Simulation summary

C9H7As3 (space group No. 2); HSE06+D3(BJ); conventional cell volume (Z = 2) 515.2 Å³; volume per atom 13.56 Å³